Simulation summary

r2SCAN predicts that the (010) surface of MnIr5 in C2/m, no. 12 has a surface formation energy of 2.76 J/m^2.